DFT results

Q: What does HSE give for Pr2GeS (R-3m) (remark: 4f levels left out)?
A: The calculated band gap is 0.0 eV.

Q: What does r²SCAN give for TiHfCAs (P63mc)?
A: The band centre from the Fermi level (filled shells, As 4s) is -11.19 eV, the electrons per atom (filled shells, As 4p) is 3.7 and the band centre from the Fermi level (filled shells, As 4p) is -3.21 eV.